Calculated properties

Formula & Symmetry & Theory & Remark & Result \\
\hline
TeO2 & P2_1 & r2SCAN+rVV10 & - & cell volume V 182.9 Å³; number of formula units Z 4; volume per atom 15.24 Å³ \\
β-Ge3N4 & P6_3/m & PBE+D3(BJ) & - & unit-cell volume 177.0 Å³; number of atoms in the cell 14; volume per atom 12.64 Å³ \\
ScVCu4Ga2 & P4/mmm & MACE-MPA-0 (machine-learned potential) & not the ground state & unit cell volume (Z = 1) 112.9 Å³ \\
ordered Sc0.6Al0.4N & I4/mmm & PBEsol & - & unit cell volume 203.5 Å³; number of atoms in the cell 20; volume per atom 10.18 Å³ \\
Zr2Pt2GeC & R3m & r2SCAN & - & cell volume (hexagonal axes) 326.0 Å³; number of atoms in the cell 18; volume per atom 18.11 Å³ \\
ordered InP0.5Sb0.5 & C2 & r2SCAN & - & volume of the conventional unit cell 722.4 Å³; number of atoms in the cell 24 \\
Ta6NiAl & Pm-3 & HSEsol & - & volume of the conventional unit cell 131.5 Å³; number of formula units Z 1 \\
rhombohedral In2O3 & - & PBEsol & - & volume of the conventional unit cell (hexagonal axes, 30 atoms) 380.0 Å³ \\
CdZn4SSe4 & R3m & vdW-DF3-opt1 & - & unit cell volume (hexagonal axes) 687.6 Å³; number of formula units Z 3 \\
ordered Cd0.75Hg0.25S0.75Se0.25 & P3m1 & PBE & - & unit cell volume (8 atoms) 217.9 Å³; volume per atom 27.24 Å³ \\
ZrGeO4 & I41/a & rigid-ion Morse (force field) & - & unit cell volume (Z = 4) 252.9 Å³ \\
Al2PoTe2 & Imm2 & HSE06 & - & cell volume V (Z = 2) 333.7 Å³ \\